DFT results

Within r²SCAN+rVV10, LiOH·2H2O [P1, no. 1] is found to have a volume of the unit cell (Z = 1) of 62.64 Å³.

Within r²SCAN, Ti3Ga3Al2 [Pmmm, no. 47] is found to have a volume of the unit cell (8 atoms) of 124.5 Å³ and a volume per atom of 15.57 Å³.

Zr4Se3S5 [P1, no. 1] was studied in r²SCAN+D3(BJ), where its volume of the unit cell (12 atoms) equals 257.3 Å³.

Within PBEsol, MgSnO2 [P21/m, no. 11] is found to have a volume of the unit cell of 127.2 Å³ and a number of atoms in the cell of 8.

Within PBEsol, NbPt2 [Immm] is found to have a volume of the unit cell of 93.24 Å³ and a number of atoms in the cell of 6.

euclase (BeAlSiO4(OH)) was studied in revPBE, where its volume of the unit cell (Z = 4) equals 328.7 Å³.

Ti5MoZn4 [P4/mmm, no. 123] was studied in SevenNet-l3i5 (machine-learned potential), where its volume of the unit cell equals 157.3 Å³ and its number of atoms in the cell equals 10.

Within LDA, SnO [C2/m] is found to have a volume of the unit cell of 346.5 Å³ and a number of formula units Z of 10.

Within PBEsol, TaTi2VSi4 [Pmm2] is found to have a volume of the unit cell of 113.8 Å³ and a number of formula units Z of 1.

Mg56GeSi7N48 [F222, no. 22] was studied in r²SCAN, where its volume of the unit cell equals 5089 Å³ and its number of formula units Z equals 4.

C6H14Cl4CoAs2 [P21/c, no. 14] was studied in rVV10, where its volume of the unit cell (Z = 4) equals 1270 Å³ and its volume per atom equals 11.76 Å³.

Within PET-OMat-S (machine-learned potential), V3NbO10 [Amm2] is found to have a volume of the unit cell (28 atoms) of 433.1 Å³.

Within PET-MAD-S 1.6 (machine-learned potential), cesium hexafluoroaluminate [I4/m, no. 87] is found to have a volume of the unit cell (Z = 2) of 395.9 Å³.

Zn4TeS3 [P-43m] was studied in Stillinger-Weber (force field), where its volume of the unit cell equals 177.0 Å³ and its number of formula units Z equals 1.

GeSnO4 [P21/c] was studied in SevenNet-l3i5+D3(BJ) (machine-learned potential), where its volume of the unit cell equals 131.3 Å³ and its number of atoms in the cell equals 12.

CaAu2Zn3 [P6/mmm] was studied in r²SCAN, where its volume of the unit cell equals 109.9 Å³ and its number of atoms in the cell equals 6.

Ag2SnTe3 [Cmc21, no. 36] was studied in HSE06, where its volume of the unit cell (Z = 4) equals 812.6 Å³.

Within PBEsol, Ta3S4 [P63/m, no. 176] is found to have a volume of the unit cell (Z = 2) of 260.5 Å³ and a volume per atom of 18.60 Å³.

Within r²SCAN+rVV10, MgCdO2 [R-3m] is found to have a volume of the unit cell (hexagonal axes) of 132.8 Å³, a number of formula units Z of 3 and a volume per atom of 11.07 Å³.

Within r²SCAN, silver indium telluride [I-42d, no. 122] is found to have a volume of the unit cell (16 atoms) of 545.5 Å³.

LiBaCoH6 [F-43m, no. 216] was studied in r²SCAN-L, where its volume of the unit cell (36 atoms) equals 408.9 Å³.

Pb5SSe2Te2 [I4mm] was studied in PET-OMat-S (machine-learned potential), where its volume of the unit cell equals 641.4 Å³, its number of formula units Z equals 2 and its volume per atom equals 32.07 Å³.

Within r²SCAN, Tl2SiF6 [P-3m1] is found to have a volume of the unit cell (9 atoms) of 137.9 Å³ and a volume per atom of 15.32 Å³.

MnHfTi3N4 [P4/nmm, no. 129] was studied in r²SCAN, where its volume of the unit cell equals 188.8 Å³ and its number of formula units Z equals 2.